Computed values

At the PBEsol level, Fe3Pt2Co5 in P4/mmm, tetragonal (remark: another spin order may be lower) shows a total moment μ_tot of 17.53 μB per formula unit.
At the r2SCAN level, Mo4RhB4 in P-4m2, tetragonal (remark: the magnetic order is undecided) shows a total spin moment of 1.00 μB per formula unit.
At the HSE06 level, huntite-type yttrium gallium borate shows a total spin moment per formula unit of 0.00 μB.
At the LDA level, VSn2S6 in C2/m (remark: another spin order may be lower) shows a total spin moment of 0.97 μB/formula unit.
At the r2SCAN level, TlSr2RhNb2O9 in P-3m1, trigonal shows a magnetic moment per formula unit of 0.00 μB.
At the r2SCAN level, KBOC in R3m, rhombohedral shows a net magnetic moment of 0.00 μB per formula unit.
At the optB86b-vdW level, MnZn in Pm-3m, cubic (remark: other calculations of this phase find no net moment) shows a magnetic moment of 2.79 μB/formula unit.
At the r²SCAN+rVV10 level, BaB2Se4 in Cccm, orthorhombic shows a total magnetic moment per formula unit of 0.00 μB.
According to r²SCAN+rVV10, ZrGe in Fm-3m has a magnetic moment of 0.00 μB per formula unit.
At the r²SCAN+rVV10 level, NdPd3H4 in P6_3/mmc, hexagonal (remark: 4f moments left out) shows a total spin moment per formula unit of 0.00 μB.
At the r²SCANh level, CuNbO3 in C2/m, monoclinic shows a net moment per formula unit of 0.00 μB.
At the r2SCAN level, NbV2Ga in P4/mmm, tetragonal shows a magnetic moment of 0.00 μB/formula unit.
At the r²SCAN+U level, WO in Cccm shows a total spin moment of 0.00 μB/formula unit.
At the r2SCAN level, C15 ZrFe2 shows a net magnetic moment of 3.56 μB/formula unit.
At the LDA level, Ag2FeSnS4 in Fmm2, orthorhombic shows a total magnetic moment per formula unit of 0.00 μB.
According to MS2, AlCo3 in Pm-3m has a magnetic moment of 4.16 μB per formula unit.